{"compound": "Sr2Mg3In", "space_group": "R-3m, rhombohedral", "method": "DFT (r2SCAN)", "spectral width of the hyperbolic regime [eV]": 0.00, "⟨ε2^inter⟩ (800–2500 nm)": 37}